## trigonal HgSb<sub>2</sub> in P-3m1
r²SCAN+rVV10 results
volume of the conventional unit cell: 85.65 Å³
number of atoms in the cell: 3

## rhombohedral Ca<sub>3</sub>Mg<sub>2</sub>Ag<sub>7</sub> in R-3m
r²SCAN results
volume of the conventional unit cell (hexagonal axes, Z = 3): 784.8 Å³

## 1T-Gd<sub>2</sub>CBr<sub>2</sub>
HSE06+D3 results
cell volume V: 117.6 Å³
number of atoms in the cell: 5

## tetragonal SnGeP<sub>2</sub> in I-42d
PET-MAD-S 1.6 (machine-learned potential) results
cell volume V: 359.6 Å³
number of atoms in the cell: 16
volume per atom: 22.47 Å³

## LiNO3 (lithium nitrate) in No. 167
B3LYP results
unit cell volume (hexagonal axes, 30 atoms): 297.0 Å³

## orthorhombic Au<sub>2</sub>GeTe<sub>3</sub> in Cmc2<sub>1</sub>
r²SCAN+rVV10 results
unit cell volume (24 atoms): 717.4 Å³

## Cs2Sn2Cl3Br3 in P-4m2
PBE+D3 results
unit cell volume: 371.3 Å³
number of atoms in the cell: 10
volume per atom: 37.13 Å³

## monoclinic Ga<sub>3</sub>AlN<sub>4</sub> in Pm
r²SCAN results
volume of the unit cell: 89.04 Å³
number of formula units Z: 1
volume per atom: 11.13 Å³